First-principles data

Task: estimate the r2SCAN result for NaGaGe (P63/mmc).
Answer: cell volume V 140.1 Å³ and number of atoms in the cell 6

Q: What does r2SCAN+rVV10 give for Y₆LaTe₈ (Fm-3m)?
A: The unit cell volume is 1849 Å³, the number of formula units Z is 4 and the volume per atom is 30.82 Å³.

Task: estimate the optPBE-vdW result for Au2ZnGeTe4 (I-4).
Answer: volume of the conventional unit cell 503.1 Å³ and number of atoms in the cell 16

Q: What does LDA give for IrZn₃ (I4/mmm)?
A: The unit cell volume (Z = 2) is 105.0 Å³.

Q: What does HSE06 give for ordered Zr₀.₇₅Ti₀.₂₅O₂ (Cmmm)?
A: The cell volume V is 291.2 Å³ and the number of atoms in the cell is 24.

Q: What does r2SCAN give for RhAuGeS₄ (Imma)?
A: The volume of the unit cell is 519.3 Å³, the number of formula units Z is 4 and the volume per atom is 18.55 Å³.

Q: What does r2SCAN give for Fe₂Ba₂NaN₃ (C2/c)?
A: The cell volume (Z = 4) is 580.2 Å³.

Q: What does r2SCAN give for Ni₂GdAs₂ (P4/nmm)?
A: The unit cell volume (10 atoms) is 160.5 Å³.

Task: estimate the r2SCAN result for Re₂WB (Cmcm).
Answer: unit-cell volume (16 atoms) 201.3 Å³

Task: estimate the rVV10 result for PGO (P3).
Answer: cell volume (Z = 3) 1005 Å³

Q: What does r2SCAN+U give for Cr3Sb(PO4)4 (Pm)?
A: The unit cell volume is 276.0 Å³ and the number of formula units Z is 1.

Q: What does rVV10 give for LuTaS4 (P2/m)?
A: The volume of the conventional unit cell is 135.6 Å³ and the number of formula units Z is 1.

Task: estimate the PBE result for Ti₅As₃ (P6₃/mcm).
Answer: cell volume V 255.8 Å³, number of atoms in the cell 16 and volume per atom 15.99 Å³

Q: What does r2SCAN give for Mo₂Ti (I4/mmm)?
A: The unit cell volume is 94.19 Å³ and the number of formula units Z is 2.

Q: What does r2SCAN give for Ga₄InSb₅ (Imm2)?
A: The conventional cell volume is 600.6 Å³ and the number of formula units Z is 2.

Task: estimate the PBEsol result for Ca₂Cs₂Cl₅Br (Cmmm).
Answer: unit cell volume 631.4 Å³ and number of formula units Z 2